Computed values

r²SCAN+DMFT at 600 K with J = 0.57 eV and a fixed double counting run on As2FeTi3 [P21/m], j: 0.57, double counting: fixed, bands: r2scan, kelvin: 600 finished: magnetic ions' share of the states at the poorer edge of the gap by DMFT, taken as 0 if there is no gap or a wide band sets it = 0.00 %
r²SCAN+DMFT at 600 K with a fixed double counting run on ErRu4ScZr2 [P4/mmm], double counting: fixed, kelvin: 600 (remark: 4f levels left out) finished: magnetic ions' share of the states at the poorer edge of the gap by DMFT, taken as 0 if there is no gap or a wide band sets it = 0.00 %
PBEsol+DMFT at 600 K run on CaFe2N3 [Cmc21], double counting: following, bands: pbesol, kelvin: 600 finished: magnetic ions' share of the states at the poorer edge of the gap by DMFT, taken as 0 if there is no gap or a wide band sets it = 0.00 %
PBEsol+DMFT at 600 K with J = 0.1 eV and a fixed double counting run on AlTi4Zn3 [Pmmm], j: 0.1, double counting: fixed, bands: pbesol, kelvin: 600 finished: magnetic ions' share of the states at the poorer edge of the gap by DMFT, taken as 0 if there is no gap or a wide band sets it = 0.00 %
PBEsol+DMFT at 600 K with a fixed double counting run on Cu4Pt5 [P-3m1], double counting: fixed, bands: pbesol, kelvin: 600 finished: magnetic ions' share of the states at the poorer edge of the gap by DMFT, taken as 0 if there is no gap or a wide band sets it = 0.00 %
PBEsol+DMFT at 600 K with a fixed double counting run on Ni2Sb3 [R-3c] finished: magnetic ions' share of the states at the poorer edge of the gap by DMFT, taken as 0 if there is no gap or a wide band sets it = 0.00 %
r²SCAN+DMFT at 600 K with a fixed double counting run on S2TiV [P-3m1], double counting: fixed, kelvin: 600 finished: magnetic ions' share of the states at the poorer edge of the gap by DMFT, taken as 0 if there is no gap or a wide band sets it = 0.00 %
PBEsol+DMFT at 600 K with a fixed double counting run on CoTcTh [Imma], double counting: fixed, kelvin: 600 finished: magnetic ions' share of the states at the poorer edge of the gap by DMFT, taken as 0 if there is no gap or a wide band sets it = 0.00 %
r²SCAN+DMFT at 600 K run on Hf2TiN3 [I4/mmm] finished: magnetic ions' share of the states at the poorer edge of the gap by DMFT, taken as 0 if there is no gap or a wide band sets it = 0.00 %
PBEsol+DMFT at 600 K run on Mn4O10V [P42/mnm], double counting: following, kelvin: 600 finished: magnetic ions' share of the states at the poorer edge of the gap by DMFT, taken as 0 if there is no gap or a wide band sets it = 59 %
r²SCAN+DMFT at 600 K with a fixed double counting run on Mo12Mn12C5 [F-43m], double counting: fixed, bands: r2scan, kelvin: 600 finished: magnetic ions' share of the states at the poorer edge of the gap by DMFT, taken as 0 if there is no gap or a wide band sets it = 0.00 %